Crystal & Symmetry & Case & Method & Remark & Specific surface energy [J/m^2] \\
\hline
TlSn4 & R-3m & (01-12) surface & r²SCAN & - & 0.39 \\
Zn$_{2}$Cu$_{3}$Mg & P6$_{3}$/mmc, hexagonal & (10$\bar{1}$0) slab, 7.2 Å film & optPBE-vdW & doubtful: it includes the strain energy of another functional's geometry & 1.34 \\
Au$_{20}$Co$_{18}$Ge$_{3}$ & P$\bar{3}$, trigonal & (0001) slab & r²SCAN & - & 0.66 \\
MgSi$_{3}$P$_{2}$ & I$\bar{4}$m2, tetragonal & (116) slab & r²SCAN & - & 1.00 \\
AlW$_{3}$ & Pm$\bar{3}$n, cubic & (100) slab, half a plane of W termination above W$_{2}$Al & r²SCAN & - & 3.22 \\
SnGa$_{2}$MgN$_{4}$ & Pmn2$_{1}$, orthorhombic & (110) slab & r2SCAN+rVV10 & - & 1.79 \\
ZnCoY$_{2}$ & Fm$\bar{3}$m, cubic & (110) slab, 4.8 Å film & LDA & doubtful: it includes the strain energy of another functional's geometry & 1.11 \\
PdNa$_{2}$Se$_{2}$ & Cmc2$_{1}$, orthorhombic & (001) slab & r²SCAN & - & 0.24 \\
In$_{8}$GeO$_{8}$ & Fm$\bar{3}$m, cubic & (111) slab & PBEsol & - & 0.48 \\
La2CSe & R-3m & (10-14) surface & r²SCAN & - & 0.53 \\
Al$_{2}$Mn$_{3}$B$_{2}$ & Cmmm, orthorhombic & (100) slab, 7.1 Å film & PBEsol & - & 3.09 \\
Mo$_{3}$NaO$_{2}$N$_{2}$ & P2$_{1}$/m, monoclinic & (20$\bar{1}$) slab & PBEsol & perhaps lowered by a distortion & 2.03 \\
OsBa$_{2}$H$_{6}$ & Fm$\bar{3}$m, cubic & (111) slab, 9.2 Å film & vdW-DF2 & - & 0.52 \\
ordered In$_{0.5}$Al$_{0.5}$O & R$\bar{3}$m, rhombohedral & (0001) slab, another cut & r²SCAN & may be polar & 1.98 \\
CoFeMn$_{6}$ & P4/mmm, tetragonal & (100) slab & r²SCAN & - & 1.91 \\
BaCo2(AsO4)2 & R-3 & (0001) surface, ending in half a plane of Ba over O & r2SCAN+U & - & 0.58 \\
Y$_{4}$N$_{2}$S$_{2}$Se & C2/m, monoclinic & (010) slab, 5.7 Å film & HSE06 & - & 1.26 \\
Rh$_{5}$Fe$_{4}$Mg & P4/mmm, tetragonal & (110) slab, 8.4 Å film & LDA & doubtful: it includes the strain energy of another functional's geometry & 2.48 \\
Al$_{5}$Zn$_{3}$ & P4/mmm, tetragonal & (001) slab, half a plane of Zn termination above Zn and Al & r²SCAN & - & 1.03 \\
Li2GeS3 & Cmc21 & (100) surface & r²SCAN & - & 0.29 \\
ordered W$_{0.25}$Mo$_{0.75}$Ru & P$\bar{6}$m2, hexagonal & (11$\bar{2}$0) slab, 6.9 Å film & vdW-DF3-opt1 & doubtful: it includes the strain energy of another functional's geometry & 3.12 \\
Cr$_{2}$Ta$_{2}$C$_{3}$ & C2/m, monoclinic & (201) slab & r²SCAN & - & 2.01 \\
Ag$_{4}$AuPd & C2/m, monoclinic & (100) slab, 4.3 Å film & r2SCAN+SOC & doubtful: it includes the strain energy of another functional's geometry & 1.12 \\
Br2Cl4K2PbSn & P2_1/c, no. 14 & (211) surface plane & r2SCAN+rVV10 & - & 0.23 \\
ScNi4P3 & Pnma & (102) surface & r²SCAN & - & 1.50 \\
ordered HgTe$_{0.75}$Se$_{0.25}$ & Pmn2$_{1}$, orthorhombic & (210) slab & r2SCAN+rVV10 & - & 0.22 \\
Ta$_{3}$SiC & Cmcm, orthorhombic & (150) slab & r²SCAN & - & 2.41 \\
Zn$_{9}$Sc$_{2}$Ca & C2/m, monoclinic & (100) slab, 8.5 Å film & MACE-MPA-0 (machine-learned potential) & - & 1.12 \\
Pd$_{2}$Na$_{4}$O & I4/mmm, tetragonal & (101) slab & r²SCAN & - & 0.46 \\
L10 IrMn & P4/mmm, tetragonal & (001) slab, half a plane of Mn termination above Ir & r²SCAN & - & 2.96 \\
CoCu3 & C2/m & (010) surface, 4.9 Å film & MACE-MPA-0 (machine-learned potential) & - & 1.68 \\
W$_{2}$La$_{2}$O$_{9}$ & P2$_{1}$/c, monoclinic & (011) slab & r²SCAN & perhaps lowered by a distortion & 0.94 \\